Calculated properties

We ran r²SCAN on Ta2WRh (P4/mmm) and found that its heat of formation is -0.30 eV atom⁻¹.